DFT results

Compound & Symmetry & Theory & Remark & Result \\
\hline
Fe4 Ni1 Pt1 & Cmmm & PBEsol+SOC & another spin order may be lower & net moment 11.02 μB per formula unit \\
Co1 Fe1 O6 Pb2 & Fm$\bar{3}$m & vdW-DF-cx & another spin order may be lower & magnetic moment per formula unit 4.98 μB \\
AuMoO2F4 & P-1 & DFT-r2SCAN & - & total spin moment 0.00 μB/formula unit \\
Ni5 Si1 & Cmmm & DFT-r2SCAN & - & total spin moment per formula unit 1.89 μB \\
Cd1 Mg1 P8 & C222$_1$ & r²SCAN+rVV10 & - & net moment per formula unit 0.00 μB \\
Mn3 Sn1 Ti1 V1 & P3m1 & DFT-PBEsol & - & magnetic moment 2.00 μB per formula unit \\
Bi1 In1 O2 & P6$_3$/mmc & r²SCAN+rVV10 & - & magnetic moment per formula unit 0.00 μB \\
B1 Fe6 Ga2 & P$\bar{6}$2m & DFT-r2SCAN & - & net moment 15.01 μB per formula unit \\